Calculated properties

Na2Cu(CO3)(PO4) [P21/m] was studied in HSE06, where its theoretical minimum direct energy gap equals 2.32 eV.